We ran PBE+U on KNiV2O7 in P2/c and found that its unit cell volume is 276.3 Å³ and its number of formula units Z is 2.
We ran DFT (r2SCAN) on La4O4SeS2 in Amm2, #38 and found that its unit cell volume is 452.1 Å³, its number of formula units Z is 2 and its volume per atom is 20.55 Å³.
We ran DFT-PBEsol on Sc8Ti9WB36 in R-3m and found that its unit cell volume (hexagonal axes, 162 atoms) is 1448 Å³.
When MgCu2-type CePt2 is calculated with DFT-PBE, the unit cell volume (24 atoms) is 469.2 Å³.
When Cu2Se3 in R-3m, #166 is calculated with rVV10, the unit cell volume (hexagonal axes) is 282.3 Å³ and the number of atoms in the cell is 15.
We ran DFT-PBE on IrCo2 in P3m1, #156 and found that its unit cell volume is 74.39 Å³ and its number of atoms in the cell is 6.
We ran PW91 on Ru2IrAg in C2/m, #12 and found that its unit cell volume is 119.5 Å³ and its number of atoms in the cell is 8.
We ran r2SCAN+rVV10 on CsInZr6F26 in P3m1, #156 and found that its unit cell volume (34 atoms) is 506.3 Å³.
We ran MACE-MPA-0 (machine-learned potential) on Mn3As in P6_322, #182 (remark: not the ground state; doubtful: it relaxed to a cell whose proportions differ from the given one's by over 8%) and found that its unit cell volume is 116.5 Å³ and its number of formula units Z is 2.
When Mg4Pb3S6Se in R3m, #160 is calculated with vdW-DF3-opt1, the unit cell volume (hexagonal axes) is 1151 Å³ and the number of formula units Z is 3.
We ran DFT (r2SCAN) on Ge5S2Se3 in I4/mmm, #139 and found that its unit cell volume is 425.2 Å³ and its number of atoms in the cell is 20.
When MgCdY6In4 in P4/mmm, #123 is calculated with hybrid DFT (HSE06), the unit cell volume is 318.0 Å³ and the number of formula units Z is 1.
When Fe5Pt2 in C2/m is calculated with DFT-PBEsol, the unit cell volume (14 atoms) is 174.9 Å³ and the volume per atom is 12.49 Å³.
We ran DFT-PBEsol on YMnSb2 in P4/nmm, #129 and found that its unit cell volume (8 atoms) is 179.2 Å³ and its volume per atom is 22.40 Å³.
We ran BLYP on Au2Cu2TiS4 in I-42m and found that its unit cell volume is 398.0 Å³ and its number of atoms in the cell is 18.
When WNi2Ag in P4/mmm, #123 is calculated with r2SCAN+rVV10, the unit cell volume (Z = 1) is 53.01 Å³ and the volume per atom is 13.25 Å³.